DFT results

At the HSE06 level, LiReO₂F₄ [P-42₁m, No. 113] shows a computed band gap of 5.01 eV.

According to r2SCAN+rVV10, CaYAgTeSe₂ [Cmcm, No. 63] has a computed band gap of 1.21 eV.

According to PBEsol, a (110)-oriented MgNbRuAl surface [F-43m, No. 216] (film 8.8 angstroms in thickness) has a computed band gap of 0.00 eV.

At the r2SCAN level, ZrCu₄Al₂ [P2₁/m, No. 11] shows a computed band gap of 0.00 eV.

At the PBEsol level, MgCdZn₂O₄ [Amm2, No. 38] shows a computed band gap of 0.67 eV.

At the HSE06 level, In2SeS2 [Cc] shows a computed band gap of 2.41 eV.

At the HSE03 level, LiAgAl₂Se₄ [I-42m, No. 121] shows a computed band gap of 2.35 eV.

According to HSE06, HgPtO₂ [R-3m, No. 166] has a computed band gap of 0.00 eV.

According to HSE06, Cs2CdZnCl6 [Fm-3m] has a computed band gap of 3.13 eV.

At the MS-PBEl level, A15 V3Pt [Pm-3n] (+2% biaxial strain in the (001) plane, other dimensions held) shows a computed band gap of 0.00 eV. When unstrained V3Pt (A15, Pm-3n) is measured, the band gap is 0 eV (a metal, no gap).

According to WC, TlAgS [P-6m2, No. 187] has a computed band gap of 0.00 eV.

According to HSE06, the (11-20) surface of SrPtSb [P-6m2] (6.8 Å film) has a computed band gap of 0.00 eV.

At the r2SCAN level, InVO₄-V shows a computed band gap of 1.98 eV.

At the PBEsol level, Hf₃TaO [Pm-3m, No. 221] shows a computed band gap of 0.00 eV.

According to DD-r2SCANH, GaHBr [C2/m, No. 12] has a computed band gap of 3.67 eV.

According to MGGAC, Ge2N2O [Cmc21] has a computed band gap of 3.94 eV.

According to PBEsol+DMFT, Li₃NbS₂Se₂ [Cmm2, No. 35] has a computed band gap of 2.61 eV.

At the HSE06 level, Nb₃Cu₂ [I4/mmm, No. 139] (lattice parameters set to V₃Cu₂ values) shows a computed band gap of 0.00 eV.

At the r2SCAN level, the (110) surface of HfZrSi2 [P4/mmm] (10.6 Å film) shows a computed band gap of 0.00 eV.

At the PBE0 level, HfSe₂ [Fddd, No. 70] shows a computed band gap of 1.73 eV. Experiment gives HfSe2 (CdI2 type, P-3m1) a band gap of 1.13 eV (indirect, optical absorption).

At the r2SCAN+rVV10 level, C₁₃H₁₄ClN₃O₂ [P2₁, No. 4] shows a computed band gap of 3.55 eV.

At the PBEsol level, NbMoAl₆ [P4/mmm, No. 123] ([001] axis strained uniaxially by -1.5%) shows a computed band gap of 0.00 eV.

At the HSE06 level, RhRuF6 [R-3] shows a computed band gap of 2.53 eV.

According to HSE06, C₂₀H₁₄ClN [P-1, No. 2] has a computed band gap of 3.74 eV.